Calculated properties

Q: What does a hydrogen-like model (on r2SCAN's band mass) give for S-site Cl in Bi2O2S (space group Pnnm, no. 58) (remark: a hydrogen-like estimate)?
A: The EC − ED is 0.00 eV and the depth of the defect's deepest level from the nearer band edge is 0.00 eV.

Q: What does r2SCAN, against HSE06's band edges give for N-site As in B9MgN (space group R-3m, no. 166)?
A: The EC − ED is 2.19 eV, the depth of the defect's deepest level from the nearer band edge is 0.18 eV, the peak emission energy Eem of the defect is 1.68 eV and the classical capture barrier height in the configuration coordinate diagram is 1.39 eV.